Formula  Space group  Method  Remark  Result
cubic BaZrO3  -  r2SCAN  -  unit cell volume 74.75 Å³; number of atoms in the cell 5; volume per atom 14.95 Å³
FeN2F2  C2/m  r²SCAN+rVV10  -  cell volume V (Z = 2) 141.4 Å³
K3VO4  P213  r2SCAN  -  cell volume V 565.1 Å³; number of formula units Z 4; volume per atom 17.66 Å³
SrCaIr2Si2  P4mm  r2SCAN  -  volume of the unit cell 132.7 Å³; number of formula units Z 1
ScPtCuSn  F-43m  PBEsol  -  cell volume (Z = 4) 266.7 Å³
FeP  I41md  HSEsol  doubtful  unit cell volume 92.77 Å³; number of atoms in the cell 8; volume per atom 11.60 Å³
LaPtZnAl2  I4mm  r²SCAN+D3(BJ)-ATM  -  cell volume (10 atoms) 196.1 Å³
ZrPt  Pm-3m  r2SCAN  -  volume of the conventional unit cell 37.34 Å³; number of atoms in the cell 2; volume per atom 18.67 Å³
Cd4Zn4Se3Te5  Pm  PET-OMat-S (machine-learned potential)  -  unit-cell volume (16 atoms) 486.1 Å³; volume per atom 30.38 Å³
La2Ni2AsP  Amm2  PBEsol  -  cell volume 230.6 Å³; number of atoms in the cell 12; volume per atom 19.21 Å³
CuMoN2  P63/mmc  PBEsol  -  cell volume 76.24 Å³; number of atoms in the cell 8
InNaO  P4/mmm  MACE-MPA-0 (machine-learned potential)  -  unit cell volume (3 atoms) 50.21 Å³
L12 Ni3Sn  Pm-3m  r2SCAN  -  conventional cell volume (Z = 1) 50.30 Å³
N  Cmcm  rev-vdW-DF2  -  unit cell volume (8 atoms) 164.5 Å³
Sc2FeRuCo4C2  I4/mmm  r2SCAN  -  unit cell volume 232.0 Å³; number of atoms in the cell 20
ThSi2-type USi2  -  HSE06  -  cell volume V (12 atoms) 209.5 Å³; volume per atom 17.45 Å³
Zr2IrCo  Cmcm  HSE06  -  volume of the conventional unit cell 276.3 Å³; number of atoms in the cell 16
ordered ZnS0.75Se0.25  Pmm2  r²SCAN+D4  -  volume of the unit cell (8 atoms) 160.8 Å³
PtCo3  Pm-3m  r2SCAN  -  conventional cell volume 48.76 Å³; number of atoms in the cell 4; volume per atom 12.19 Å³
ScPd6Bi  P4/mmm  PBEsol  -  unit-cell volume (8 atoms) 128.2 Å³; volume per atom 16.03 Å³
CeRh4B4  P42/nmc  r2SCAN  -  cell volume (Z = 2) 212.6 Å³; volume per atom 11.81 Å³
Hf2Au2Al3Ga  Fmmm  PET-MAD-S 1.6 (machine-learned potential)  -  unit cell volume 539.6 Å³; number of atoms in the cell 32
La6Ru3Bi  P21/m  r2SCAN  -  cell volume (Z = 2) 603.0 Å³
HgSc2F8  C2/m  r2SCAN  -  unit cell volume (Z = 2) 245.3 Å³